Calculations on K3YAs2O6 (P-3m1) with r2SCAN yield an effective hole mass parallel to the ab plane of 1.4 mₑ and a hole effective mass along c of 2.0 mₑ.
With r2SCAN, we obtain for LiCa4F10 (C2/m, #12) a valence-band hole effective mass at an angle of 18° to the reciprocal axis a* of 2.6 mₑ, a b-axis hole effective mass of 2.9 mₑ and a hole effective mass m_h* at 18° from [001] of 6.8 mₑ.
Calculations on K2EuF6 (Immm, #71) with r2SCAN yield a m_h* (∥ a) of 3.5 mₑ.
Calculations on SrPtGeO6 (P-31c, #163) with r2SCAN yield an effective hole mass parallel to the ab plane of 1.0 mₑ.
With r2SCAN+rVV10, we obtain for C12H13CuN3O6 (P-1, #2) an effective hole mass along a direction 4° from the a axis of 5.3 mₑ and a hole effective mass at 12° from the normal to the ac plane of 28 mₑ.
Calculations on Cu(IO3)2 (P21/m) with r2SCAN+rVV10 yield a m_h* (∥ a) of 4.0 mₑ and a b-axis hole effective mass of 6.1 mₑ.
Calculations on NpCl4 (C2/m, #12) with r2SCAN+rVV10 yield a b-axis hole effective mass of 4.1 mₑ, an effective hole mass along a direction 14° from the a axis of 6.5 mₑ and a hole effective mass at 14 degrees from the direction perpendicular to the ab plane of 18 mₑ.
Calculations on Rb3AgF4 (Pmn21, #31) with r2SCAN yield a hole effective mass along c of 4.1 mₑ, a b-axis hole effective mass of 4.2 mₑ and a m_h* (∥ a) of 17 mₑ.
With r2SCAN, we obtain for NaAlSiO4 (Pca21) a hole effective mass along c of 3.5 mₑ, a b-axis hole effective mass of 9.3 mₑ and a m_h* (∥ a) of 11 mₑ.
Calculations on C12H13FO4 (P21, #4) with r2SCAN+rVV10 yield a b-axis hole effective mass of 3.3 mₑ.
With r2SCAN, we obtain for KNaS (Pnma, #62) a m_h* (∥ a) of 2.5 mₑ, a hole effective mass along c of 3.8 mₑ and a b-axis hole effective mass of 3.9 mₑ.
With r2SCAN+rVV10, we obtain for C6H7NO3 (P21/m) a b-axis hole effective mass of 1.5 mₑ and a m_h* (∥ a) of 2.6 mₑ.